## orthorhombic Ga2MoO4(SeO3)2 (#62)
r²SCAN results
vib. entropy (50 K): 21 J/(mol K)
vib. entropy (100 K): 75 J/(mol K)
vib. entropy (200 K): 190 J/(mol K)
vib. entropy (298 K): 288 J/(mol K)
vib. entropy (600 K): 507 J/(mol K)
vib. entropy (1000 K): 686 J/(mol K)

## rhombohedral Sc2CF2 (#166)
r2SCAN+rVV10 results
vib. entropy (50 K): 2.5 J/(mol K)
vib. entropy (100 K): 16.0 J/(mol K)
vib. entropy (200 K): 56.5 J/(mol K)
vib. entropy (298 K): 92.5 J/(mol K)
vib. entropy (600 K): 169.5 J/(mol K)
vib. entropy (1000 K): 231.0 J/(mol K)